compound; symmetry; method; result
InGa5N6; Cm; GFN1-xTB (tight binding); "unit cell volume (24 atoms) 325.9 Å³; volume per atom 13.58 Å³"
AgCuIn2Se4; I-42m; MACE-MPA-0 (machine-learned potential); "cell volume V 434.8 Å³; number of formula units Z 2"
BaPd2Ga2Al; Cmcm; DFT (r2SCAN); "unit-cell volume 480.2 Å³; number of formula units Z 4"
Rb4MoS5; P2_1; DFT (r2SCAN); "unit cell volume (Z = 2) 718.4 Å³; volume per atom 35.92 Å³"
SnSi3; P-4m2; DFT (PBEsol); "unit-cell volume 92.92 Å³; number of formula units Z 1; volume per atom 23.23 Å³"
HfZrGeTiO8; I-4; DFT (PBEsol); volume of the unit cell (Z = 2) 250.8 Å³
LiIn; Pm-3m; DFT (r2SCAN); "unit cell volume 38.30 Å³; number of formula units Z 1; volume per atom 19.15 Å³"
Al2SSe2; P-3m1; rev-vdW-DF2; "unit cell volume 104.3 Å³; number of formula units Z 1"
Cs2Ag2ZrSe4; C222; optB88-vdW; "unit cell volume 577.6 Å³; number of formula units Z 2; volume per atom 32.09 Å³"
Ga3N2As; P3m1; DFT (PBEsol); "cell volume V 88.07 Å³; number of atoms in the cell 6; volume per atom 14.68 Å³"
Th2Ru; I4/mcm; DFT (PBEsol); "unit cell volume (Z = 4) 292.8 Å³; volume per atom 24.40 Å³"
Ti3SnB4; R-3m; DFT (r2SCAN); unit cell volume (hexagonal axes, 24 atoms) 269.3 Å³
Ti2N2BrI; Pmm2; HSE06+D3(BJ); "conventional cell volume 111.2 Å³; number of atoms in the cell 6; volume per atom 18.54 Å³"
ZrSnF6; R-3; r²SCAN+U; "unit cell volume (hexagonal axes) 496.1 Å³; number of atoms in the cell 24; volume per atom 20.67 Å³"
FeGaAlO4; Imma; PBE+U; "cell volume V 291.2 Å³; number of formula units Z 4"
β-brass (CuZn); Pm-3m; DFT (r2SCAN); "cell volume V 24.87 Å³; number of atoms in the cell 2"